Calculations on NpB2 [P6/mmm] with PBE yield a magnetic moment per formula unit of 0.00 μB. Calculations on Ca3Sc [P-3] with r2SCAN yield a total magnetic moment of 0.00 μB per formula unit.